rev-vdW-DF2 predicts that Li2S (space group No. 136) has a conventional cell volume of 108.7 Å³, a number of formula units Z of 2 and a volume per atom of 18.12 Å³.
PBE gives hexagonal WC (space group No. 187) a conventional cell volume (Z = 1) of 21.05 Å³ and a volume per atom of 10.53 Å³.
PBEsol predicts that RbSbTe2 (space group R3m) has a conventional cell volume (hexagonal axes, 12 atoms) of 436.5 Å³.
r2SCAN gives PaCeN2Te (space group No. 107) a conventional cell volume of 206.2 Å³, a number of atoms in the cell of 10 and a volume per atom of 20.62 Å³.
LDA predicts that Hg5PbS3Se3 (space group No. 8) has a conventional cell volume of 653.4 Å³ and a number of atoms in the cell of 24.
r2SCAN predicts that Zn3Pd2Sr (space group No. 191) has a conventional cell volume (Z = 1) of 109.9 Å³.
rVV10 gives ZrHfS2Te2 (space group No. 8) a conventional cell volume (12 atoms) of 330.5 Å³ and a volume per atom of 27.54 Å³.
PBEsol predicts that Nb (space group Im-3m) has a conventional cell volume (2 atoms) of 34.91 Å³ and a volume per atom of 17.46 Å³.
PBE gives AlNbHfC (space group No. 164) a conventional cell volume (8 atoms) of 125.5 Å³ and a volume per atom of 15.68 Å³.
MACE-MPA-0 (machine-learned potential) predicts that Pb2SbTaO6 (space group No. 38) (remark: doubtful: it relaxed to a cell whose proportions differ from the given one's by over 8%) has a conventional cell volume of 350.5 Å³ and a number of formula units Z of 2.
r2SCAN gives Sr2Na5Sb3 (space group No. 139) a conventional cell volume (Z = 2) of 594.6 Å³.
MACE-MPA-0 (machine-learned potential) predicts that Ag2GeTe3 (space group No. 9) has a conventional cell volume (Z = 4) of 777.3 Å³.
PW91 predicts that defect chalcopyrite Ga2CdSe4 has a conventional cell volume of 374.4 Å³ and a number of atoms in the cell of 14.
r2SCAN predicts that NiIrSi (space group No. 189) has a conventional cell volume (Z = 3) of 109.5 Å³.
PET-MAD-S 1.6 (machine-learned potential) predicts that VMoC (space group No. 65) has a conventional cell volume (12 atoms) of 143.1 Å³.
PBEsol gives HfPbO3 (space group No. 11) a conventional cell volume of 146.8 Å³ and a number of formula units Z of 2.
rev-vdW-DF2 gives δ-VN a conventional cell volume of 68.88 Å³ and a number of formula units Z of 4.
MACE-MPA-0 (machine-learned potential) gives K2Ag2ZrS4 (space group C222) a conventional cell volume (Z = 2) of 504.3 Å³.
PBE predicts that K2BrCl (space group P4/mmm) has a conventional cell volume (4 atoms) of 140.1 Å³.
r2SCAN gives Fe7O12 (space group No. 204) a conventional cell volume (38 atoms) of 391.4 Å³ and a volume per atom of 10.30 Å³.
LDA gives YPdSn (space group F-43m) a conventional cell volume (12 atoms) of 273.5 Å³.
PBE predicts that CaP (space group Fm-3m) has a conventional cell volume (8 atoms) of 200.2 Å³ and a volume per atom of 25.03 Å³.
r2SCAN gives CoNb2Si2 (space group No. 12) a conventional cell volume of 283.0 Å³, a number of formula units Z of 4 and a volume per atom of 14.15 Å³.
SevenNet-l3i5 (machine-learned potential) predicts that NiMoNb2Ti2 (space group No. 99) has a conventional cell volume of 96.34 Å³, a number of formula units Z of 1 and a volume per atom of 16.06 Å³.